Cs2SnBr5Cl (I4mm)
functional: r2SCAN+rVV10
field gradient Vzz (Cl): 16.6 ×10²¹ V/m²
field gradient's asymmetry (Cl): 0.00
quadrupole coupling size (Cl): 32.8 MHz
highest NQR line (Cl): 16.4 MHz